Simulation summary

1. TlHg$_{3}$As$_{2}$Cl$_{3}$ in Pbcm: r2SCAN+rVV10 energy above hull 0.0 meV/atom, cohesive energy 2.27 eV/atom, density 7.48 g/cm³, formation energy with spin-orbit coupling -0.632 eV/atom
2. ordered In$_{0.8}$Ga$_{0.2}$P in Cmc2$_{1}$: DFT-HSE06 volume 24.5 Å³/atom
3. V$_{5}$Mn$_{6}$Al in Immm: DFT-r2SCAN (remark: doubtful) lattice constant a 4.223 Å, lattice constant b 5.973 Å, lattice constant c 12.67 Å
4. SrMgZnGa$_{2}$ in I$\bar{4}$m2: DFT-r2SCAN electrons per atom (filled shells, Zn 3d) 10, band centre from the Fermi level (filled shells, Zn 3d) -7.15 eV, electrons per atom (filled shells, Ga 4s) 1.5, band centre from the Fermi level (filled shells, Ga 4s) -6.22 eV, electrons per atom (filled shells, Ga 4p) 3.2, band centre from the Fermi level (filled shells, Ga 4p) -1.94 eV
5. Sr$_{2}$NiAsO$_{6}$ in Fm$\bar{3}$m: r2SCAN+U unscreened plasma energy of free electrons 1.38 eV, lowest plasmon 1.41 eV, width of clear window above plasmon 2.60 eV, sunlight absorbed by an opaque piece 79 %, daylight through a 10 nm film 96 %, mean interband ε2 from 800 to 2500 nm 5.1
6. half-Heusler HfPdSn: DFT-r2SCAN calculated band gap 0.49 eV
7. Fr$_{2}$TaSCl$_{5}$ in I4mm: DFT-HSE06 calculated band gap 3.41 eV
8. SrYAgSe2S in Cmcm: DFT-r2SCAN gap slope with pressure -39.5 meV/GPa, calculated gap slope with log volume 2.10 eV, calculated least direct gap slope with log volume 0.72 eV, hydrostatic bulk modulus 53.2 GPa
9. NbPtS$_{2}$Se$_{2}$ in Pm, two-dimensional crystal, 3-layer-thick film: rVV10 cleavage energy 0.52 J/m2
10. Ni$_{5}$PtCo$_{2}$ in I4/mmm: DFT-PBEsol density of states within about 0.4 eV of the Fermi level 1.363 states/eV per atom, spin polarisation near the Fermi level -68.35 %, shear modulus (Hill average) 114.1 GPa, Young's modulus (Hill average) 294.5 GPa, highest zone-centre vibration of the computed cell 302.2 cm⁻¹, largest spin moment on one atom 1.741 μB
11. lithium orthoniobate (Li$_{3}$NbO$_{4}$) in I$\bar{4}$3m, CB electrons: HSE06 with spin–orbit coupling highest power factor over relaxation time (300 K) 10 ×10¹⁰ W/(m K² s), highest power factor over relaxation time (600 K) 21 ×10¹⁰ W/(m K² s), highest power factor over relaxation time (900 K) 23 ×10¹⁰ W/(m K² s)
12. Na$_{4}$HgP$_{2}$ in R$\bar{3}$m, La atom occupying a Hg lattice site ($\mathrm{La_{Hg}}$), in the growth regime where the defect forms most readily: r2SCAN+rVV10 with HSE06 band edges (remark: further charges may be stable) formation energy with Fermi level in mid gap 1.76 eV
13. jalpaite (Ag$_{3}$CuS$_{2}$): BEEF-vdW energy of formation -0.08 eV/atom
14. lithium orthothioborate (Li$_{3}$BS$_{3}$) in Pnma, P atom occupying a S lattice site ($\mathrm{P_{S}}$), 4c site (0.3, 0.25, 0.16): r2SCAN with HSE06 band edges transition level above valence band (+2/+1) 0.44 eV, transition level below conduction band (+2/+1) 3.70 eV, transition level above valence band (+1/0) 1.28 eV, transition level below conduction band (+1/0) 2.85 eV, transition level above valence band (0/-1) 2.13 eV, transition level below conduction band (0/-1) 2.01 eV
15. InAl$_{2}$B$_{28}$ in P1: DFT-r2SCAN resistivity times mean free path along worst axis 247 ×10⁻¹⁶ Ω m²
16. MgAs$_{2}$ in I4$_{1}$22, missing As atom ($\mathrm{v_{As}}$): r2SCAN with HSE06 band edges zero phonon line (hole capture at charge -1) 0.87 eV, relaxation energy (hole capture at charge -1) 0.34 eV, mean phonon energy (hole capture at charge -1) 14 meV, lower bound on the Huang Rhys factor (hole capture at charge -1) 24.1, classical barrier to nonradiative capture (hole capture at charge -1) 0.20 eV, emission peak if radiative (hole capture at charge -1) 0.53 eV
17. CsErS$_{2}$ in P6$_{3}$/mmc: r2SCAN+rVV10 (remark: 4f levels left out) gap slope with pressure -38.7 meV/GPa, calculated gap slope with log volume 1.91 eV, hydrostatic bulk modulus 49.4 GPa
18. Cd14TiSe16 in P-42m: r2SCAN+rVV10 shear modulus 14 GPa, Young's modulus 37 GPa
19. Na$_{2}$DyTmTe$_{4}$ in P2/m: r2SCAN+rVV10 shifted to the HSE06 gap (remark: 4f levels left out) calculated onset above band gap 1.12 eV, onset of direct absorption at 10 per μm 2.98 eV, direct absorption at 589 nm 0.031 per μm, efficiency of an ideal solar cell 0.5 μm thick by direct absorption 4.4 %
20. BaAgScSe$_{3}$ in P2$_{1}$/m: r2SCAN+rVV10 isochoric specific heat at 298 K 0.274 J/(g K)
21. Mn$_{6}$SbO$_{12}$ in R$\bar{3}$, absolute temperature 600 K: r2SCAN+U (remark: metallic, and in good metals electrons carry most of the heat; the lattice part leaves out scattering by electrons, so may be too high) lattice thermal conductivity 2.0 W/(m K), isotopically pure lattice thermal conductivity 2.0 W/(m K), lattice thermal conductivity in 100 nm grains 1.8 W/(m K), lattice thermal diffusivity 0.54 mm²/s, isochoric heat capacity 3.66 MJ/(m³ K), heat capacity weighted anharmonic linewidth percent of frequency 6.2
22. C16H24I4CuN2 in C2: r2SCAN+D3(BJ) (remark: doubtful) mean electron mass 8.25 m_e
23. Au$_{2}$(Se$_{2}$O$_{5}$)(SeO$_{3}$)$_{2}$ in C2/c, O self-interstitial ($\mathrm{O_{i}}$): r2SCAN with HSE06 band edges unpaired electrons (charge +1) 1, unpaired electrons (charge 0) 0.00, unpaired electrons (charge -2) 0.00
24. Pd$_{13}$Ga$_{2}$ in P$\bar{1}$: DFT-r2SCAN volume 14.8 Å³/atom